According to DFT (PBE), beta-AlPt has a cell volume V of 29.45 Å³ and a number of atoms in the cell of 2.
According to MACE-MPA-0 (machine-learned potential), SnGaNaO4 (I-4) has a conventional cell volume of 234.2 Å³ and a number of formula units Z of 2.
At the DFT-LDA level, cubic GaKRb2F6 shows a unit cell volume (40 atoms) of 639.0 Å³.
According to DFT (PBE), In3AlN4 (Pm) has a cell volume (8 atoms) of 116.0 Å³.
According to DFT (PBEsol), PdFeSc4 (P4/mmm) has a unit cell volume (6 atoms) of 114.2 Å³ and a volume per atom of 19.04 Å³.
At the MACE-MPA-0+D3(BJ) (machine-learned potential) level, Sn3CaSe2S2 (P4/mmm) shows a unit-cell volume (Z = 1) of 202.3 Å³.
At the GFN1-xTB (tight binding) level, Al3In3P5Sb (P3m1) shows a cell volume of 290.8 Å³ and a number of atoms in the cell of 12.
At the r2SCAN+rVV10 level, eulytite-type Bi4Ge3O12 shows a unit cell volume (76 atoms) of 1147 Å³.
According to r2SCAN meta-GGA, Mg2ThSi2 (P4/mmm) has a cell volume V (5 atoms) of 103.5 Å³.
At the MACE-MPA-0 (machine-learned potential) level, BiScO2Se (Cmcm) shows a unit cell volume (20 atoms) of 347.2 Å³ and a volume per atom of 17.36 Å³.
According to r2SCAN meta-GGA, VFeRu2 (Fm-3m) has a cell volume V (Z = 4) of 212.1 Å³.
According to r2SCAN meta-GGA, TiAuIn (F-43m) has a volume of the unit cell (Z = 4) of 248.8 Å³.
At the r2SCAN meta-GGA level, Al5AgCo4 (P4/mmm) shows a conventional cell volume of 122.2 Å³ and a number of formula units Z of 1.
According to r2SCAN meta-GGA, NaGeS2 (P2/m) has a unit cell volume of 191.2 Å³ and a number of atoms in the cell of 8.
According to DFT (PBE), rock-salt TiN (Fm-3m) has a conventional cell volume of 76.62 Å³ and a number of formula units Z of 4.
According to HSE06 hybrid DFT, Li2GeO3 (Cmc21) has a volume of the unit cell of 254.9 Å³, a number of formula units Z of 4 and a volume per atom of 10.62 Å³.